Calculated properties

| formula | symmetry | case | method | result |
|---|---|---|---|---|
| NiPtGa₄ | P4/mmm | - | r²SCAN | reflectivity (450 nm) 45 %; reflectivity (550 nm) 51 %; reflectivity (633 nm) 71 %; reflectivity (650 nm) 75 % |
| TiGaSb | P4/nmm | - | r²SCAN | electronic density of states near the Fermi level (within about 0.4 eV) 0.745 states/eV per atom |
| CsCeMo₂O₈ | P3̄m1 | - | r²SCAN+U | net magnetization 0.08 μB/atom |
| Ba₂CaPd₉ | R3̄m | - | r²SCAN | volume 19.7 A^3/atom |
| CuAs₂Cl | R3m | - | r²SCAN+rVV10 | formation energy per atom -0.27 eV atom⁻¹ |
| Ca₂CuFeO₃S | P4/nmm | (100) surface plane, 5.6 Å film | HSE | surface ionization energy 3.67 eV |
| 2H-lanthanum dibromide | P6₃/mmc | - | r²SCAN+rVV10 | Br quadrupolar coupling constant CQ (absolute value) 4.02 MHz; highest Br NQR frequency 2.01 MHz |
| PbCdO₃ | Pnma | - | GW (G0W0 from HSE06) | quasiparticle weight at the valence band maximum 0.75; renormalisation factor Z at the conduction-band minimum 0.80; bandgap calculated with spin–orbit coupling (SOC) 1.14 eV; calculated minimum direct band gap with spin-orbit coupling 1.14 eV |